## SrHgTl₂ (P4/mmm, tetragonal)
r²SCAN results
unit cell volume: 117.6 Å³
number of formula units Z: 1

## Hg₃BeSe₄ (P4̄3m, cubic)
r2SCAN+rVV10 results
unit-cell volume (Z = 1): 203.8 Å³

## TiAl₄ (Immm, orthorhombic)
PBE results
volume of the conventional unit cell: 164.4 Å³
number of formula units Z: 2

## B2 RuAl (Pm3̄m, cubic)
WC results
unit cell volume (Z = 1): 26.47 Å³

## C15 ZrFe₂ (Fd3̄m, cubic)
PBEsol results
volume of the unit cell (24 atoms): 333.5 Å³
volume per atom: 13.90 Å³

## α-Sn (Fd-3m)
revPBE results
unit cell volume: 299.1 Å³
number of atoms in the cell: 8

## Zn17VW18N36 (P-3m1)
r²SCAN results
volume of the conventional unit cell: 708.5 Å³
number of atoms in the cell: 72

## SiGe (P63/mmc)
LDA results
cell volume (4 atoms): 70.18 Å³

## WMoIrCu (Pmm2, orthorhombic)
r²SCAN results
unit cell volume (4 atoms): 57.15 Å³
volume per atom: 14.29 Å³

## Ba₃EuNb₂O₉ (P3̄m1, trigonal)
r²SCAN results
volume of the conventional unit cell (Z = 1): 229.2 Å³

## Nb₄ZrS₉Te (P3m1, trigonal)
rVV10 results
unit cell volume: 319.4 Å³
number of atoms in the cell: 15
volume per atom: 21.30 Å³

## Ti₃VGe₄Si₄ (Imm2, orthorhombic)
MACE-MPA-0 (machine-learned potential) results
volume of the unit cell: 354.9 Å³
number of atoms in the cell: 24
volume per atom: 14.79 Å³

## C₇H₅I₂O₂Re (C2/m, monoclinic)
r2SCAN+rVV10 results
volume of the conventional unit cell (Z = 4): 1034 Å³

## InGa3Sc2N6 (R3)
r²SCAN results
cell volume (hexagonal axes): 473.4 Å³
number of atoms in the cell: 36

## Mg₃SnO (Pm3̄m, cubic)
r2SCAN0 results
conventional cell volume: 80.81 Å³
number of formula units Z: 1
volume per atom: 16.16 Å³

## Cr₂Ge (Pmmn, orthorhombic)
r²SCAN results
volume of the conventional unit cell: 90.18 Å³
number of formula units Z: 2

## Cs₂Fe₃ZrF₁₂ (R3̄m, rhombohedral)
PBE results
conventional cell volume (hexagonal axes): 977.3 Å³
number of atoms in the cell: 54
volume per atom: 18.10 Å³

## kesterite Cu₂ZnGeTe₄
SevenNet-l3i5 (machine-learned potential) results
unit cell volume (16 atoms): 447.6 Å³

## NbCl₅ (Immm, orthorhombic)
PBE+D3(BJ) results
conventional cell volume: 302.9 Å³
number of atoms in the cell: 12
volume per atom: 25.24 Å³

## BaCa₃S₄ (Cmmm, orthorhombic)
BLYP results
conventional cell volume: 433.4 Å³
number of formula units Z: 2

## Ca₂FeO₃ (Immm, orthorhombic)
r2SCAN-L results
unit cell volume: 149.4 Å³
number of atoms in the cell: 12

## MnP-type NiSi (Pnma)
PBE results
volume of the unit cell (8 atoms): 97.80 Å³

## Nd₃In₄Ge (I4/mcm, tetragonal)
r²SCAN results
cell volume V: 857.9 Å³
number of formula units Z: 4

## KGeBiI6 (P312)
r²SCAN results
conventional cell volume: 406.5 Å³
number of atoms in the cell: 9

## Heusler Co2MnSi (Fm-3m)
optB88-vdW results
volume of the unit cell: 178.2 Å³
number of formula units Z: 4

## PbSnSTe (P4/mmm, tetragonal)
PET-MAD-S 1.6 (machine-learned potential) results
unit cell volume: 120.9 Å³
number of formula units Z: 1
volume per atom: 30.23 Å³

## NbFeIrAl (F4̄3m, cubic)
r²SCAN results
conventional cell volume (Z = 4): 227.9 Å³

## KCuAlF₆ (P4̄2₁m, tetragonal)
r2SCAN+rVV10 results
cell volume: 230.8 Å³
number of formula units Z: 2
volume per atom: 12.82 Å³

## NaLa2AuO4 (C222)
r²SCAN results
unit cell volume: 557.1 Å³
number of formula units Z: 4

## Y3Zn2Al (C2/m)
HSE06 results
cell volume: 279.3 Å³
number of formula units Z: 2
volume per atom: 23.27 Å³

## Ba₂PtIn₃ (Cm, monoclinic)
r²SCAN results
cell volume V: 368.0 Å³
number of formula units Z: 2

## ZrTi₂Si₂ (P4/mbm, tetragonal)
PET-OMat-S (machine-learned potential) results
volume of the conventional unit cell: 164.0 Å³
number of formula units Z: 2